r2SCAN+rVV10 gives EuCd2Sb2 [P-3m1] a Bader partial charge averaged over Eu sites of 1.34 e, a Bader partial charge averaged over Cd sites of 0.34 e and a Bader partial charge averaged over Sb sites of -1.01 e.
r²SCAN predicts that Ba8Si6Bi [Pbcn] has a Bader partial charge averaged over Ba sites of 1.13 e, a Bader partial charge averaged over Si sites of -1.16 e and a Bader partial charge averaged over Bi sites of -1.93 e.
r2SCAN+U predicts that CoAs2Te2O10 [P-1] has a Bader partial charge averaged over Co sites of 1.48 e, a Bader partial charge averaged over As sites of 2.86 e, a Bader partial charge averaged over Te sites of 2.50 e and a Bader partial charge averaged over O sites of -1.22 e.
r²SCAN gives AcZnAl3 [I4mm] a Bader partial charge averaged over Ac sites of 1.52 e, a Bader partial charge averaged over Zn sites of -1.42 e and a Bader partial charge averaged over Al sites of -0.03 e.
r²SCAN predicts that Zr2Fe3Ru [P63/mmc] has a Bader partial charge averaged over Zr sites of 1.40 e, a Bader partial charge averaged over Fe sites of -0.44 e and a Bader partial charge averaged over Ru sites of -1.48 e.
r²SCAN predicts that Sc4SnBiN2 [P-6m2] has a Bader partial charge averaged over Sc sites of 1.57 e, a Bader partial charge averaged over Sn sites of -1.15 e, a Bader partial charge averaged over Bi sites of -1.00 e and a Bader partial charge averaged over N sites of -2.07 e.
r²SCAN gives La5RuAg4 [P4/mmm] a Bader partial charge averaged over La sites of 1.27 e, a Bader partial charge averaged over Ru sites of -1.52 e and a Bader partial charge averaged over Ag sites of -1.21 e.
r²SCAN predicts that YAuAl4Ge2 [R-3m] has a Bader partial charge averaged over Y sites of 1.69 e, a Bader partial charge averaged over Au sites of -4.13 e, a Bader partial charge averaged over Al sites of 1.85 e and a Bader partial charge averaged over Ge sites of -2.48 e.
r2SCAN+rVV10 gives Nb(O2)F5 [Imm2] a Bader partial charge averaged over Nb sites of 3.12 e, a Bader partial charge averaged over O sites of 0.00 e and a Bader partial charge averaged over F sites of -0.62 e.
r²SCAN predicts that Ba3(Te2O5)(TeO3)Br2 [Pnma] has a Bader partial charge averaged over Ba sites of 1.65 e, a Bader partial charge averaged over Te sites of 2.25 e, a Bader partial charge averaged over Br sites of -0.76 e and a Bader partial charge averaged over O sites of -1.27 e.
r²SCAN gives Ca3Tl2Pb [Cmmm] a Bader partial charge averaged over Ca sites of 1.33 e, a Bader partial charge averaged over Tl sites of -1.24 e and a Bader partial charge averaged over Pb sites of -1.52 e.
r2SCAN+rVV10 gives TiC5H5Cl3 [P21/m] a Bader partial charge averaged over Ti sites of 1.95 e, a Bader partial charge averaged over C sites of -0.16 e, a Bader partial charge averaged over H sites of 0.12 e and a Bader partial charge averaged over Cl sites of -0.58 e.